Calculated properties

PET-OMAD-S (machine-learned potential) gives ordered Pd2Al1.5Ga1.5 (No. 7) a unit cell volume of 317.7 Å³ and a number of atoms in the cell of 20.

r2SCAN predicts that BaBiCuF7 (No. 14) has a unit cell volume (40 atoms) of 574.4 Å³.

r2SCAN predicts that Zr4Au (No. 139) has a unit cell volume of 218.7 Å³ and a number of formula units Z of 2.

r2SCAN predicts that CuGe2O5 (No. 140) has a unit cell volume (Z = 4) of 358.4 Å³.

r2SCAN+U predicts that PmMnO3 (No. 62) has a unit cell volume of 238.8 Å³ and a number of atoms in the cell of 20.

HSEsol gives CaMg11Zn12Se24 (Pm) a unit cell volume (Z = 1) of 1169 Å³.

r2SCAN gives FePd7 (No. 139) a unit cell volume (16 atoms) of 234.6 Å³.

HSE06 predicts that CsNa2NbSe4 (I-42m) has a unit cell volume (Z = 2) of 540.5 Å³.

MACE-MPA-0 (machine-learned potential) gives ScNbZr2Ti4As4 (No. 38) a unit cell volume (24 atoms) of 412.4 Å³.

MACE-MPA-0 (machine-learned potential) gives TaNb2N5 (No. 36) a unit cell volume of 419.4 Å³ and a number of atoms in the cell of 32.

LDA gives SrLi2S2 (No. 164) a unit cell volume (Z = 1) of 95.27 Å³.

PBEsol predicts that Ca2Mg3Y (No. 123) has a unit cell volume (Z = 1) of 173.5 Å³.

r2SCAN+rVV10 gives Hg2O (No. 224) a unit cell volume (Z = 2) of 137.5 Å³.

PET-OMAD-S (machine-learned potential) gives La2AuZnSi2 (P-6m2) a unit cell volume of 133.0 Å³, a number of atoms in the cell of 6 and a volume per atom of 22.16 Å³.

r2SCAN gives Li4SrN2 (No. 141) a unit cell volume of 389.0 Å³ and a number of formula units Z of 4.

PBEsol gives CsBaI3 (No. 62) (remark: doubtful: a label or description may not fit the structure that was computed) a unit cell volume (Z = 4) of 963.4 Å³ and a volume per atom of 48.17 Å³.

PET-MAD-S 1.6 (machine-learned potential) gives SrZrF6 (No. 225) a unit cell volume of 696.4 Å³ and a number of formula units Z of 4.

SevenNet-l3i5 (machine-learned potential) predicts that Au8Pb3Ge (P-4m2) has a unit cell volume of 262.6 Å³, a number of formula units Z of 1 and a volume per atom of 21.88 Å³.

r2SCAN gives K2NaAsO4 (P21/m) a unit cell volume (Z = 2) of 261.3 Å³.

PET-OMAD-S (machine-learned potential) predicts that Zr2MoRu3Si3 (No. 38) has a unit cell volume (Z = 2) of 268.6 Å³.

PBEsol predicts that CrCu2ZnN (No. 123) has a unit cell volume (Z = 1) of 56.11 Å³.

PBEsol predicts that bcc Al has a unit cell volume of 33.09 Å³ and a number of atoms in the cell of 2.

r2SCAN+D3(BJ)-ATM gives Sr4P2ClBr (No. 10) a unit cell volume (8 atoms) of 244.2 Å³ and a volume per atom of 30.52 Å³.

PBEsol predicts that Mo3Al2 (No. 127) has a unit cell volume (10 atoms) of 149.8 Å³ and a volume per atom of 14.98 Å³.